First-principles data

With r2SCAN, we obtain for AuCu$_{5}$ (Pmmn, no. 59) a volume of 12.6 Å^3/atom.
With PBEsol, we obtain for AsMo$_{2}$Ni (P2$_{1}$/m, no. 11) (lattice fixed to that of Ta$_{2}$NiAs) a DOS near E$_{F}$ (about ±0.2 eV) of 0.731 states/eV per atom.